## L12 TaAl3
r2SCAN meta-GGA results
lowest ω_opt(Γ) (< 0 if imaginary): 205.8 cm-1
average linear thermal expansion coefficient at 300 K: 10.48 10⁻⁶/K
mean Gruneisen parameter ⟨γ⟩ (300 K): 1.809
molar heat capacity at constant pressure and 300 K: 91.72 J/(mol K)
standard entropy at 298.15 K: 105.56 J/(mol K)
observed: TaAl3 (I4/mmm): linear thermal expansion coefficient 11.7 10⁻⁶/K

## orthorhombic HgP2 (space group Pna21)
PET-OMAD-S (machine-learned potential) results
lowest ω_opt(Γ) (< 0 if imaginary): 41.19 cm-1
average linear thermal expansion coefficient at 300 K: 12.23 10⁻⁶/K
mean Gruneisen parameter ⟨γ⟩ (300 K): 1.397
molar heat capacity at constant pressure and 300 K: 67.26 J/(mol K)
standard entropy at 298.15 K: 98.85 J/(mol K)

## cubic TiFeCoIn (space group F-43m)
DFT (PBEsol) results
lowest ω_opt(Γ) (< 0 if imaginary): 229.3 cm-1
average linear thermal expansion coefficient at 300 K: 9.231 10⁻⁶/K
mean Gruneisen parameter ⟨γ⟩ (300 K): 1.817
molar heat capacity at constant pressure and 300 K: 94.04 J/(mol K)
standard entropy at 298.15 K: 111.44 J/(mol K)

## orthorhombic HfSnGe2O8 (space group Cmmm)
DFT (PBEsol) results
lowest ω_opt(Γ) (< 0 if imaginary): 87.85 cm-1
average electronic part of the relative permittivity: 4.614
average linear thermal expansion coefficient at 300 K: 4.266 10⁻⁶/K
mean Gruneisen parameter ⟨γ⟩ (300 K): 0.985
molar heat capacity at constant pressure and 300 K: 223.0 J/(mol K)
standard entropy at 298.15 K: 206.3 J/(mol K)